DFT results

[r2SCAN] tetragonal RbScH4 (space group P4/mmm, #123): calculated energy band gap = 1.6 eV
[PBE] tetragonal lead sulphide (PbS) (space group P4_2/mmc, #131) (remark: doubtful: it includes the strain energy of another functional's geometry): formation energy from the elements = -0.2 eV atom⁻¹; vs measured: PbS (Fm-3m): formation enthalpy = -100.4 kJ/mol (298 K)
[GW (G0W0@PBE)] rock salt barium monotelluride, under biaxial strain of -1% in the (110) plane: calculated energy band gap = 2.4 eV
[r2SCAN+U] trigonal BaNi2TeO6 (space group P-31m, #162): largest site-resolved magnetic moment = 1.70 Bohr magnetons, magnetic polarization J = 0.00 T, magnetic energy difference ΔE = E_other − E_FM (lowest-energy other order) = -4 meV per magnetic atom
[r2SCAN+rVV10] orthorhombic Cs2FeCl4 (space group Pnma, #62): compression modulus = 16 GPa
[r2SCAN] tetragonal La3MnPO3Te (space group P4/nmm, #129): mass per unit volume = 6.09 g/cm^3, E_hull (compound itself excluded from the hull) = 2 meV atom⁻¹, cohesive energy = 6.07 eV atom⁻¹
[r2SCAN+rVV10] tetragonal RbBeVS4 (space group I-4, #82): shear modulus μ = 14 GPa, Young modulus = 34 GPa
[r2SCAN] hexagonal Ba2AuAlSi2 (space group P-6m2, #187): mass per unit volume = 5.53 g/cm^3, electronic DOS g(E_F) = 0.627 per eV per atom
[PBE0] triclinic Li5Cr8Mo3O19 (space group P1, #1): largest site-resolved magnetic moment = 2.42 Bohr magnetons, magnetic polarization J = 0.10 T
[PBEsol with the coupling to phonons] Sc3PbN (space group Pm-3m): γ = 11.13 mJ/(mol K²)
[r2SCAN+rVV10] TlAsS2 (space group R-3): pressure derivative of the average refractive index (dn/dP) = 171.81 10⁻³ per GPa, highest photoelastic stress coefficient = 90.23 per TPa, maximum acousto-optic figure of merit M_2 for longitudinal waves = 974.7 10⁻¹⁵ s³/kg, maximum n⁷p²/(ρv) for Brillouin scattering = 9987.7 10⁻⁹ m² s/kg
[r2SCAN] hexagonal Hf2Fe3Co3B4 (space group P6/mmm, #191): net magnetic moment μ = 0.0 μ_B/atom